Simulation summary

We ran r2SCAN on rhombohedral perovskite BiAlO3 and found that its one-dimensional rms displacement of Bi atoms at 0 K is 0.032 Å, its one-dimensional rms displacement of Al atoms at 0 K is 0.043 Å and its one-dimensional rms displacement of O atoms at 0 K is 0.055 Å.

We ran r2SCAN+U on MgFeAlO4 in P4122 and found that its one-dimensional rms displacement of Mg atoms at 0 K is 0.048 Å, its one-dimensional rms displacement of Fe atoms at 0 K is 0.038 Å, its one-dimensional rms displacement of Al atoms at 0 K is 0.043 Å and its one-dimensional rms displacement of O atoms at 0 K is 0.050 Å.

When tetragonal FrLiPo in P4/nmm is calculated with r2SCAN+rVV10, the one-dimensional rms displacement of Fr atoms at 0 K is 0.045 Å, the one-dimensional rms displacement of Li atoms at 0 K is 0.102 Å and the one-dimensional rms displacement of Po atoms at 0 K is 0.041 Å.

We ran r2SCAN on orthorhombic YAsS in Pnma and found that its one-dimensional rms displacement of Y atoms at 0 K is 0.038 Å, its one-dimensional rms displacement of As atoms at 0 K is 0.041 Å and its one-dimensional rms displacement of S atoms at 0 K is 0.048 Å.

When monoclinic Ba2ZnSbP in P2_1/m is calculated with r2SCAN+rVV10, the one-dimensional rms displacement of Ba atoms at 0 K is 0.042 Å, the one-dimensional rms displacement of Zn atoms at 0 K is 0.050 Å, the one-dimensional rms displacement of Sb atoms at 0 K is 0.043 Å and the one-dimensional rms displacement of P atoms at 0 K is 0.055 Å.

When MgV4O10 in P-1 is calculated with r2SCAN+U, the one-dimensional rms displacement of Mg atoms at 0 K is 0.052 Å, the one-dimensional rms displacement of V atoms at 0 K is 0.038 Å and the one-dimensional rms displacement of O atoms at 0 K is 0.058 Å.

When cubic Co8RhS8 in Fm-3m is calculated with r2SCAN, the one-dimensional rms displacement of Co atoms at 0 K is 0.038 Å, the one-dimensional rms displacement of Rh atoms at 0 K is 0.033 Å and the one-dimensional rms displacement of S atoms at 0 K is 0.043 Å.

When cubic LiZnSb is calculated with r2SCAN, the one-dimensional rms displacement of Li atoms at 0 K is 0.096 Å, the one-dimensional rms displacement of Zn atoms at 0 K is 0.051 Å and the one-dimensional rms displacement of Sb atoms at 0 K is 0.040 Å.

When hexagonal TiPtGa in P6_3/mmc is calculated with r2SCAN, the one-dimensional rms displacement of Ti atoms at 0 K is 0.045 Å, the one-dimensional rms displacement of Pt atoms at 0 K is 0.031 Å and the one-dimensional rms displacement of Ga atoms at 0 K is 0.041 Å.

When hexagonal Tb3FeAlS7 in P6_3 is calculated with r2SCAN, the one-dimensional rms displacement of Tb atoms at 0 K is 0.036 Å, the one-dimensional rms displacement of Fe atoms at 0 K is 0.051 Å, the one-dimensional rms displacement of Al atoms at 0 K is 0.050 Å and the one-dimensional rms displacement of S atoms at 0 K is 0.051 Å.

When BaAg2Sn2 in I4/mmm is calculated with r2SCAN, the one-dimensional rms displacement of Ba atoms at 0 K is 0.041 Å, the one-dimensional rms displacement of Ag atoms at 0 K is 0.050 Å and the one-dimensional rms displacement of Sn atoms at 0 K is 0.044 Å.

We ran r2SCAN on Ba3AlO4 in Pnma and found that its one-dimensional rms displacement of Ba atoms at 0 K is 0.038 Å, its one-dimensional rms displacement of Al atoms at 0 K is 0.044 Å and its one-dimensional rms displacement of O atoms at 0 K is 0.066 Å.